{"formula": "amorphous aluminum yttrium silicon hafnium oxide (Y/(Al+Y+Si+Hf) = 0.24, Si/(Al+Y+Si+Hf) = 0.19, Hf/(Al+Y+Si+Hf) = 0.12)", "xc": "r2SCAN+rVV10", "remark": "a learned potential made the glass; this method failed its lab check; its conductivities tend to be low", "thermal conductivity (Allen-Feldman, 100 K) [W/mK]": 0.407, "thermal conductivity (Allen-Feldman, 150 K) [W/mK]": 0.585, "thermal conductivity (Allen-Feldman, 200 K) [W/mK]": 0.717, "thermal conductivity (Allen-Feldman, 250 K) [W/mK]": 0.813, "thermal conductivity (Allen-Feldman, 400 K) [W/mK]": 0.975, "thermal conductivity (Allen-Feldman, 500 K) [W/mK]": 1.03}
{"formula": "amorphous Se-Te-Ge (30 at.% Te and 23 at.% Ge, balance Se)", "xc": "r2SCAN+rVV10", "remark": "a learned potential made the glass; this method failed its lab check; its conductivities tend to be low", "thermal conductivity (Allen-Feldman, 600 K) [W/mK]": 0.128}
{"formula": "amorphous tin silicon zirconium indium oxide (Si/(Sn+Si+Zr+In) = 0.24, Zr/(Sn+Si+Zr+In) = 0.2, In/(Sn+Si+Zr+In) = 0.14)", "xc": "r2SCAN+rVV10", "remark": "a learned potential made the glass; this method failed its lab check; its conductivities tend to be low", "thermal conductivity (Allen-Feldman, 600 K) [W/mK]": 0.866}
{"formula": "amorphous silicon aluminum phosphorus oxide (Al/(Si+Al+P) = 0.32, P/(Si+Al+P) = 0.1)", "xc": "r2SCAN+rVV10", "remark": "a learned potential made the glass; this method failed its lab check; its conductivities tend to be low", "thermal conductivity (Allen-Feldman, 600 K) [W/mK]": 1.14}
{"formula": "amorphous tin zinc tungsten oxide (Zn/(Sn+Zn+W) = 0.4, W/(Sn+Zn+W) = 0.15)", "xc": "r2SCAN+rVV10", "remark": "a learned potential made the glass; this method failed its lab check; its conductivities tend to be low", "thermal conductivity (Allen-Feldman, 100 K) [W/mK]": 0.416, "thermal conductivity (Allen-Feldman, 150 K) [W/mK]": 0.543, "thermal conductivity (Allen-Feldman, 200 K) [W/mK]": 0.629, "thermal conductivity (Allen-Feldman, 250 K) [W/mK]": 0.687, "thermal conductivity (Allen-Feldman, 400 K) [W/mK]": 0.780, "thermal conductivity (Allen-Feldman, 500 K) [W/mK]": 0.808}
{"formula": "amorphous Sb16Te84", "xc": "r2SCAN+rVV10", "remark": "a learned potential made the glass; this method failed its lab check; its conductivities tend to be low", "thermal conductivity (Allen-Feldman, 600 K) [W/mK]": 0.155}